Calculated properties

r²SCAN gives SrLa(BO<sub>3</sub>)<sub>2</sub> (C2/c, no. 15) an average Sr Bader charge of 1.69 e, an average La Bader charge of 2.27 e, an average B Bader charge of 2.41 e and an average O Bader charge of -1.46 e.

r²SCAN gives Cs<sub>2</sub>Sn(IO<sub>3</sub>)<sub>6</sub> (R-3, no. 148) an average Cs Bader charge of 0.91 e, an average Sn Bader charge of 2.67 e, an average I Bader charge of 2.70 e and an average O Bader charge of -1.15 e.

r²SCAN gives HfVAu<sub>4</sub> (P4/mmm, no. 123) an average Hf Bader charge of 1.90 e, an average V Bader charge of 1.27 e and an average Au Bader charge of -0.79 e.

r²SCAN gives Ca<sub>2</sub>Rh<sub>2</sub>Bi (C2/c, no. 15) an average Ca Bader charge of 1.36 e, an average Rh Bader charge of -1.15 e and an average Bi Bader charge of -0.42 e.

r2SCAN+U predicts that Sr<sub>2</sub>Cr<sub>2</sub>O<sub>5</sub>N (P4/mmm, no. 123) has an average Sr Bader charge of 1.62 e, an average Cr Bader charge of 2.02 e, an average O Bader charge of -1.24 e and an average N Bader charge of -1.08 e.

r2SCAN+rVV10 gives Y<sub>3</sub>SbAs<sub>2</sub> (P-3m1, no. 164) an average Y Bader charge of 1.79 e, an average Sb Bader charge of -1.68 e and an average As Bader charge of -1.84 e.

r²SCAN gives V3Mn5 (Cmmm) an average V Bader charge of 0.52 e and an average Mn Bader charge of -0.31 e.

r²SCAN gives Na<sub>3</sub>Np<sub>2</sub>VN<sub>6</sub> (C2/m, no. 12) an average Na Bader charge of 0.84 e, an average Np Bader charge of 2.28 e, an average V Bader charge of 1.80 e and an average N Bader charge of -1.48 e.

r²SCAN predicts that Ca<sub>6</sub>NiAg<sub>2</sub> (P2<sub>1</sub>/c, no. 14) has an average Ca Bader charge of 1.15 e, an average Ni Bader charge of -2.25 e and an average Ag Bader charge of -2.33 e.

r²SCAN gives VCr14Mn (Cmmm) an average V Bader charge of 0.50 e, an average Cr Bader charge of -0.01 e and an average Mn Bader charge of -0.33 e.

r²SCAN gives argyrodite Li<sub>6</sub>O(PO<sub>4</sub>)Cl an average Li Bader charge of 0.90 e, an average P Bader charge of 3.86 e, an average O Bader charge of -1.67 e and an average Cl Bader charge of -0.91 e.

r²SCAN predicts that TiNb<sub>2</sub>B<sub>4</sub> (Immm, no. 71) has an average Ti Bader charge of 1.54 e, an average Nb Bader charge of 1.07 e and an average B Bader charge of -0.92 e.